| Formula | Space group | Functional | Result |
|---|---|---|---|
| D019 Ti3Ga | - | DFT-r2SCAN | titanium 3d density of states at the Fermi energy per eV per titanium atom 0.71; gallium 4s density of states at the Fermi energy per eV per gallium atom 0.017; gallium 4p density of states at the Fermi energy per eV per gallium atom 0.11 |
| cubic SRO | - | DFT-r2SCAN | strontium 4d density of states at the Fermi energy per eV per strontium atom 0.022; ruthenium 4d density of states at the Fermi energy per eV per ruthenium atom 0.79; oxygen 2p density of states at the Fermi energy per eV per oxygen atom 0.10 |
| Hf2 Ni9 Sc1 | R-3m, no. 166 | DFT-r2SCAN | scandium 3d density of states at the Fermi energy per eV per scandium atom 0.41; hafnium 5d density of states at the Fermi energy per eV per hafnium atom 0.44; nickel 3d density of states at the Fermi energy per eV per nickel atom 0.81 |
| Ca2 Ni1 Sn3 | Cm, no. 8 | DFT-r2SCAN | calcium 3d density of states at the Fermi energy per eV per calcium atom 0.47; nickel 3d density of states at the Fermi energy per eV per nickel atom 0.55; tin 5s density of states at the Fermi energy per eV per tin atom 0.077; tin 5p density of states at the Fermi energy per eV per tin atom 0.49 |
| Fe1 Ti2 W1 | P4/mmm, no. 123 | DFT-r2SCAN | titanium 3d density of states at the Fermi energy per eV per titanium atom 0.79; tungsten 5d density of states at the Fermi energy per eV per tungsten atom 0.94; iron 3d density of states at the Fermi energy per eV per iron atom 1.09 |
| Cr2 N1 Ru2 | R-3m, no. 166 | DFT-r2SCAN | chromium 3d density of states at the Fermi energy per eV per chromium atom 0.63; ruthenium 4d density of states at the Fermi energy per eV per ruthenium atom 0.72; nitrogen 2p density of states at the Fermi energy per eV per nitrogen atom 0.094 |
| Zr2Ru | Cmcm | DFT-r2SCAN | zirconium 4d density of states at the Fermi energy per eV per zirconium atom 0.72; ruthenium 4d density of states at the Fermi energy per eV per ruthenium atom 0.26 |
| S1 Sb1 Sc3 | C2/c, no. 15 | DFT-r2SCAN | scandium 3d density of states at the Fermi energy per eV per scandium atom 1.03; antimony 5s density of states at the Fermi energy per eV per antimony atom 0.006; antimony 5p density of states at the Fermi energy per eV per antimony atom 0.11; sulfur 3p density of states at the Fermi energy per eV per sulfur atom 0.047 |
| Cu1 Pd1 Rh1 Sc1 | Pmmm, no. 47 | DFT-r2SCAN | scandium 3d density of states at the Fermi energy per eV per scandium atom 0.33; rhodium 4d density of states at the Fermi energy per eV per rhodium atom 0.66; palladium 4d density of states at the Fermi energy per eV per palladium atom 0.19; copper 3d density of states at the Fermi energy per eV per copper atom 0.13 |
| Sc1 Zn4 Zr1 | F-43m, no. 216 | DFT-r2SCAN | scandium 3d density of states at the Fermi energy per eV per scandium atom 1.06; zirconium 4d density of states at the Fermi energy per eV per zirconium atom 1.43; zinc 3d density of states at the Fermi energy per eV per zinc atom 0.013 |
| Ca2MoN3 | C2/c | DFT-r2SCAN | calcium 3d density of states at the Fermi energy per eV per calcium atom 0.12; molybdenum 4d density of states at the Fermi energy per eV per molybdenum atom 0.58; nitrogen 2p density of states at the Fermi energy per eV per nitrogen atom 0.15 |
| Fe4 Ni4 Rh5 | I4/m, no. 87 | DFT-r2SCAN | iron 3d density of states at the Fermi energy per eV per iron atom 0.39; nickel 3d density of states at the Fermi energy per eV per nickel atom 0.65; rhodium 4d density of states at the Fermi energy per eV per rhodium atom 0.61 |